Simulation summary

* elpasolite K2NaAlF6: GGA-PBEsol degree of compensation of positive thermal expansion by NTE modes at T = 300 K, calculated with PBEsol 0.0 %